DFT results

AgGaTeSe in Cc, no. 9, missing Te atom | r2SCAN+rVV10 with HSE06 band edges | (+2/0) transition level above the valence band: 0.17 eV | (+2/0) transition level below the conduction band: 1.13 eV | (0/-1) acceptor level above the valence band: 0.84 eV | (0/-1) acceptor level below the conduction band: 0.45 eV | (-1/-2) double acceptor level above the valence band: 1.02 eV | (-1/-2) double acceptor level below the conduction band: 0.27 eV
MgSiAsP in I2$_1$2$_1$2$_1$, no. 24, O substituting for P | HSE06 | (+1/0) donor level above the valence band: 1.13 eV | (+1/0) donor level below the conduction band: 0.76 eV | (0/-1) acceptor level above the valence band: 1.16 eV | (0/-1) acceptor level below the conduction band: 0.74 eV
AgGaS2 in Pna21, Sr on Ag's site | r2SCAN with HSE06 band edges | (+1/0) donor level above the valence band: 2.35 eV | (+1/0) donor level below the conduction band: 0.03 eV
Mg$_3$Se$_2$S in Cc, no. 9, Br substituting for Se, Wyckoff position 4a (0.38, 0.08, 0.13) | r2SCAN+rVV10 with HSE06 band edges | (+1/0) donor level above the valence band: 3.77 eV | (+1/0) donor level below the conduction band: 0.08 eV